cubic Cl6 Cs2 Th1 in No. 225 was studied in PBEsol, where its unit cell volume equals 1223 Å³, its number of formula units Z equals 4 and its volume per atom equals 33.96 Å³.

Within PBEsol, TiGeSi in F222 is found to have a volume of the conventional unit cell (Z = 8) of 351.2 Å³.

rhombohedral In2 Li3 in No. 166 was studied in r²SCAN, where its unit cell volume (hexagonal axes, 15 atoms) equals 284.2 Å³.

tetragonal Cu1 Ni1 O2 in No. 141 was studied in HSEsol, where its cell volume equals 145.1 Å³ and its number of atoms in the cell equals 16.

Within r²SCAN, MnCrB8 in P2/m is found to have a cell volume (Z = 1) of 72.50 Å³.

rhombohedral C3 Hf2 Nb3 Ti1 in No. 146 was studied in PBEsol, where its volume of the conventional unit cell (hexagonal axes) equals 384.4 Å³ and its number of atoms in the cell equals 27.

Within PET-MAD-S 1.6 (machine-learned potential), In3Al2P5 in R3m is found to have a conventional cell volume (hexagonal axes, 30 atoms) of 707.4 Å³.

Within PBEsol, monoclinic Ti1 W5 in No. 12 is found to have a cell volume of 186.9 Å³ and a number of formula units Z of 2.

Zr6AgAu in Pm-3 was studied in PET-MAD-S 1.6 (machine-learned potential), where its unit cell volume (8 atoms) equals 168.8 Å³ and its volume per atom equals 21.11 Å³.

rhombohedral B1 N2 Sb1 in No. 146 was studied in r2SCAN+D3(BJ), where its volume of the conventional unit cell (hexagonal axes) equals 561.8 Å³ and its number of formula units Z equals 9.

Within AM05, B2 VRu in Pm-3m is found to have a unit cell volume of 26.08 Å³ and a number of formula units Z of 1.

LaTi3 in P-6m2 was studied in r2SCAN+SOC, where its volume of the unit cell equals 83.05 Å³, its number of formula units Z equals 1 and its volume per atom equals 20.76 Å³.

HgIBr in Pmc21 was studied in r2SCAN+rVV10, where its volume of the conventional unit cell (12 atoms) equals 430.3 Å³ and its volume per atom equals 35.86 Å³.

YSc2In3N6 in P3m1 was studied in PBEsol, where its unit-cell volume (Z = 1) equals 148.6 Å³ and its volume per atom equals 12.38 Å³.

tetragonal Cl4 Mn1 Rb2 in No. 139 was studied in r²SCAN, where its volume of the unit cell (Z = 2) equals 412.7 Å³.

YAgO2 in P63/mmc was studied in HSE06, where its volume of the conventional unit cell equals 132.0 Å³ and its number of atoms in the cell equals 8.

Within r²SCAN, Ca4MgHgAs4 in P21 is found to have a unit cell volume of 507.4 Å³, a number of formula units Z of 2 and a volume per atom of 25.37 Å³.

orthorhombic Eu1 Hf1 S24 Sc22 Te12 in No. 25 was studied in r2SCANh, where its cell volume equals 1529 Å³ and its number of formula units Z equals 1.

monoclinic Co1 Mo2 Ni1 Pt3 in No. 12 was studied in r²SCAN, where its unit cell volume equals 1952 Å³ and its number of atoms in the cell equals 140.

trigonal C2 Lu2 Mg1 in No. 164 was studied in PET-OMat-S (machine-learned potential), where its cell volume equals 76.68 Å³ and its number of formula units Z equals 1.

rhombohedral C4 Ti3 W1 in No. 166 was studied in PET-OMat-S (machine-learned potential), where its cell volume (hexagonal axes, Z = 3) equals 246.0 Å³ and its volume per atom equals 10.25 Å³.

Within HSE06, rhombohedral In2 Ni3 Sn3 in No. 166 is found to have a volume of the conventional unit cell (hexagonal axes) of 457.9 Å³ and a number of formula units Z of 3.

Within r²SCAN, inverse perovskite Ti3InN is found to have a unit cell volume of 73.45 Å³, a number of formula units Z of 1 and a volume per atom of 14.69 Å³.

In2PBi in I-42d was studied in HSE06, where its conventional cell volume equals 500.6 Å³, its number of formula units Z equals 4 and its volume per atom equals 31.29 Å³.

Within PBEsol, hexagonal Be1 O1 in No. 176 is found to have a unit-cell volume of 97.76 Å³, a number of formula units Z of 6 and a volume per atom of 8.147 Å³.

orthorhombic Cu1 Ru1 in No. 65 was studied in vdW-DF-C09, where its volume of the unit cell (4 atoms) equals 51.50 Å³.

orthorhombic Ag1 Al1 Ta1 in No. 74 was studied in r²SCAN, where its unit-cell volume (Z = 4) equals 195.1 Å³ and its volume per atom equals 16.26 Å³.

hexagonal Au1 Ca1 Sb1 in No. 186 was studied in PET-OMAD-S (machine-learned potential), where its cell volume V (Z = 2) equals 142.1 Å³ and its volume per atom equals 23.69 Å³.

orthorhombic Cr1 K2 O4 in No. 62 was studied in r²SCAN, where its unit cell volume equals 462.6 Å³, its number of atoms in the cell equals 28 and its volume per atom equals 16.52 Å³.

monoclinic Nb1 O4 Pd1 in No. 13 was studied in r²SCAN, where its cell volume V equals 843.1 Å³ and its number of atoms in the cell equals 72.

Within r²SCAN, CuCd2GaS4 in I-42m is found to have a unit cell volume of 349.7 Å³, a number of formula units Z of 2 and a volume per atom of 21.86 Å³.

Mn2Co3Al in Cmmm was studied in r²SCAN, where its volume of the conventional unit cell (Z = 2) equals 136.8 Å³.